DFT results

compound; theory; result
P21/m HfSe3(001) on I-42d CuAlS2(110); r²SCAN+rVV10; "interfacial work of separation 0.380 J/m²; shortest interatomic distance across the interface 2.63 Å; interface dipole -0.244 eV"
NdSb(100) on top of RuO₂(110); r²SCAN+rVV10; "interfacial work of separation 2.13 J/m²; shortest interatomic distance across the interface 2.27 Å; contact potential difference (CPD) -1.49 eV"